Simulation summary

We ran PBEsol on tetragonal intermetallic Ni3AgIn5 in I-4m2 (same cell size and shape as Au3AgIn5) and found that its N(E) within ~0.2 eV of E_F is 0.608 states/eV per atom. We ran HSE03 on perovskite potassium metatantalate and found that its calculated widest gap in the density of states around E_F is 3.240 eV and its calculated occupied-unoccupied gap is 3.240 eV. In experiments on it, the band gap is 3.5 eV (perovskite, approximate).